DFT results

With r2SCAN, we obtain for orthorhombic LaCo2Cu in #59 a mean Bader charge (La) of 1.33 e, a mean Bader charge (Co) of -0.41 e and a mean Bader charge (Cu) of -0.52 e.
With r2SCAN, we obtain for orthorhombic Ag2Zn7 in #63 a mean Bader charge (Ag) of -0.34 e and a mean Bader charge (Zn) of 0.10 e.
With r2SCAN, we obtain for trigonal cuprous phosphate in #164 a mean Bader charge (Cu) of 0.70 e, a mean Bader charge (P) of 3.86 e and a mean Bader charge (O) of -1.49 e.
With r2SCAN, we obtain for orthorhombic YZrCo8B2 in #65 a mean Bader charge (Y) of 1.67 e, a mean Bader charge (Zr) of 1.67 e, a mean Bader charge (Co) of -0.29 e and a mean Bader charge (B) of -0.52 e.
With r2SCAN+U, we obtain for triclinic VW3(PO4)6 in #1 a mean Bader charge (V) of 2.13 e, a mean Bader charge (W) of 3.06 e, a mean Bader charge (P) of 3.92 e and a mean Bader charge (O) of -1.45 e.
Calculations on TiPt5Ga in P4/mmm with r2SCAN yield a mean Bader charge (Ti) of 1.72 e, a mean Bader charge (Pt) of -0.51 e and a mean Bader charge (Ga) of 0.83 e.
With r2SCAN, we obtain for orthorhombic Ni12B5As in #71 a mean Bader charge (Ni) of 0.11 e, a mean Bader charge (B) of -0.19 e and a mean Bader charge (As) of -0.37 e.
With r2SCAN, we obtain for tetragonal GdCuAl3 in #107 a mean Bader charge (Gd) of 1.45 e, a mean Bader charge (Cu) of -2.52 e and a mean Bader charge (Al) of 0.36 e.
With r2SCAN, we obtain for BaPd(PO4)2 in C2/m a mean Bader charge (Ba) of 1.72 e, a mean Bader charge (Pd) of 1.69 e, a mean Bader charge (P) of 3.86 e and a mean Bader charge (O) of -1.39 e.
Calculations on Ca2TaPt4Ge3 in P-4m2 with r2SCAN yield a mean Bader charge (Ca) of 1.44 e, a mean Bader charge (Ta) of 1.40 e, a mean Bader charge (Pt) of -1.19 e and a mean Bader charge (Ge) of 0.16 e.
Calculations on monoclinic Pd8Pt2Ge in #12 with r2SCAN yield a mean Bader charge (Pd) of -0.02 e, a mean Bader charge (Pt) of -0.19 e and a mean Bader charge (Ge) of 0.53 e.
With r2SCAN+rVV10, we obtain for cubic Cs3SbTe4 in #217 a mean Bader charge (Cs) of 0.76 e, a mean Bader charge (Sb) of 0.56 e and a mean Bader charge (Te) of -0.71 e.
With r2SCAN, we obtain for MgRuSi in Pnma a mean Bader charge (Mg) of 1.61 e, a mean Bader charge (Ru) of -1.61 e and a mean Bader charge (Si) of 0.00 e.
With r2SCAN, we obtain for tetragonal YMnCoSi2 in #119 a mean Bader charge (Y) of 1.69 e, a mean Bader charge (Mn) of 0.30 e, a mean Bader charge (Co) of -0.47 e and a mean Bader charge (Si) of -0.76 e.
With r2SCAN+rVV10, we obtain for monoclinic aluminium trichloride in #12 a mean Bader charge (Al) of 2.47 e and a mean Bader charge (Cl) of -0.82 e.
With r2SCAN+rVV10, we obtain for triclinic Ca(OH)Cl·4H2O in #2 a mean Bader charge (Ca) of 1.67 e, a mean Bader charge (O) of -1.28 e, a mean Bader charge (H) of 0.62 e and a mean Bader charge (Cl) of -0.78 e.
With r2SCAN, we obtain for Sr2MnReN4 in Pmmn a mean Bader charge (Sr) of 1.48 e, a mean Bader charge (Mn) of 1.20 e, a mean Bader charge (Re) of 1.96 e and a mean Bader charge (N) of -1.53 e.
With r2SCAN+U, we obtain for cubic Na3VP3O9N in #198 a mean Bader charge (Na) of 0.91 e, a mean Bader charge (V) of 2.05 e, a mean Bader charge (P) of 3.80 e, a mean Bader charge (O) of -1.55 e and a mean Bader charge (N) of -2.22 e.
Calculations on KCaBe2(BO3)2F in P-31c with r2SCAN yield a mean Bader charge (K) of 0.87 e, a mean Bader charge (Ca) of 1.65 e, a mean Bader charge (Be) of 1.77 e, a mean Bader charge (B) of 2.41 e, a mean Bader charge (O) of -1.66 e and a mean Bader charge (F) of -0.92 e.
Calculations on orthorhombic LaCuSn3 in #65 with r2SCAN yield a mean Bader charge (La) of 1.43 e, a mean Bader charge (Cu) of -0.38 e and a mean Bader charge (Sn) of -0.35 e.
With r2SCAN+rVV10, we obtain for monoclinic K6AlSb3 in #11 a mean Bader charge (K) of 0.74 e, a mean Bader charge (Al) of 1.47 e and a mean Bader charge (Sb) of -1.96 e.
Calculations on monoclinic Ba2Sr3CaS6 in #12 with r2SCAN+rVV10 yield a mean Bader charge (Ba) of 1.44 e, a mean Bader charge (Sr) of 1.53 e, a mean Bader charge (Ca) of 1.55 e and a mean Bader charge (S) of -1.50 e.
Calculations on cubic TiFeNiGa in #216 with r2SCAN yield a mean Bader charge (Ti) of 1.33 e, a mean Bader charge (Fe) of -0.46 e, a mean Bader charge (Ni) of -0.75 e and a mean Bader charge (Ga) of -0.12 e.
With r2SCAN, we obtain for orthorhombic Zr3PtAl3 in #63 a mean Bader charge (Zr) of 1.21 e.